Calculated properties

Calculations on orthorhombic Pd₃Au₅ (Cmmm, #65) with r²SCAN yield an E_hull of 10 meV per atom, a cohesive energy per atom of 3.77 eV per atom, a DOS(EF) of 0.33 per eV per atom, a bare electronic specific heat coefficient γ of 6.24 mJ/(mol K²), a density ρ of 16.42 g/cc and a formation energy per atom including spin-orbit coupling of -0.106 eV per atom. Calculations on cubic TlCrBr₃ (Pm3̄m, #221) with r2SCAN+U+rVV10 yield an E_hull of 36 meV per atom, a DOS(EF) of 0.16 per eV per atom, a bare electronic specific heat coefficient γ of 1.85 mJ/(mol K²), a density ρ of 5.86 g/cc and a formation energy per atom including spin-orbit coupling of -0.887 eV per atom. Calculations on orthorhombic CaLaCuSi₃ (Fmmm, #69) with r²SCAN yield an E_hull of 27 meV per atom, a cohesive energy per atom of 4.65 eV per atom, a DOS(EF) of 0.42 per eV per atom, a bare electronic specific heat coefficient γ of 6.00 mJ/(mol K²) and a density ρ of 4.32 g/cc. With r²SCAN, we obtain for tetragonal TiCuAs₂ (P4/nmm, #129) an E_hull of 82 meV per atom, a cohesive energy per atom of 4.03 eV per atom, a DOS(EF) of 0.47 per eV per atom, a bare electronic specific heat coefficient γ of 4.44 mJ/(mol K²) and a density ρ of 6.97 g/cc.